We ran r²SCAN on HfZrAsP in P6₃mc and found that its bulk modulus is 140 GPa.
We ran PET-MAD-S 1.6 (machine-learned potential) on HgZn₄Se₃Te₂ in R3m and found that its bulk modulus is 51 GPa.
As measured, Ir (Fm-3m) has a bulk modulus of 360 GPa (fcc). When fcc Ir in Fm-3m is calculated with RPBE, the bulk modulus is 333 GPa.
We ran r²SCAN on Hf5NbC5 in C2/m and found that its bulk modulus is 227 GPa.
We ran r2SCAN+rVV10 on Sr₃CaP₃ in P2₁3 and found that its bulk modulus is 46 GPa.
We ran r2SCAN+rVV10 on InPSe₃S in P1 and found that its bulk modulus is 24 GPa.
We ran r²SCAN on Pd₂Ag₃Au₆ in C2/m and found that its bulk modulus is 143 GPa.
We ran r2SCAN+rVV10 on KBa2Bi2O7 in I4mm and found that its bulk modulus is 100 GPa.
We ran r²SCAN on SrMg₂Ag in Cmcm and found that its bulk modulus is 33 GPa.
We ran PBEsol on FeCo2Ni in P4/mmm (on the lattice of WCo2Ni) and found that its bulk modulus is 163 GPa.
When LiDyPd₆O₈ in Pm-3 is calculated with r²SCAN, the bulk modulus is 181 GPa.
When Cs₃Rh₂Cl₉ in P6₃/mmc is calculated with r2SCAN+rVV10, the bulk modulus is 16 GPa.
We ran r²SCAN on YNi4Al in Cmmm and found that its bulk modulus is 152 GPa.
We ran r²SCAN on Sc3CoIn3Sn2 in P-62m and found that its bulk modulus is 75 GPa.
We ran PET-OMAD-S+D3(BJ) (machine-learned potential) on Sn₄GeS₄Se₆ in P3m1 (remark: doubtful: it relaxed to a cell whose proportions differ from the given one's by over 8%) and found that its bulk modulus is 44 GPa.
We ran r²SCAN on Zr6MnCu in I4/mmm and found that its bulk modulus is 95 GPa.
When Ir₂SnSb in P-6m2 is calculated with r2SCAN+rVV10, the bulk modulus is 184 GPa.
When CrTiO₃ in C2 is calculated with r2SCAN+U, the bulk modulus is 216 GPa.
We ran HSE06 on ZrTa₂Si₂ in P4/mbm and found that its bulk modulus is 198 GPa.
We ran r2SCAN+rVV10 on Ti₅Te₄ in I4/m and found that its bulk modulus is 35 GPa.
When NaCd2AlTe4 in I-42m is calculated with r²SCAN, the bulk modulus is 34 GPa.
When Ag₆P₂TeS₇ in Pm is calculated with PET-OMat-S (machine-learned potential), the bulk modulus is 42 GPa.
We ran HSE06+D3(BJ) on Ge3S5Se in Cm and found that its bulk modulus is 48 GPa.
When orthorhombic YP₅O₁₄ is calculated with r²SCAN, the bulk modulus is 72 GPa.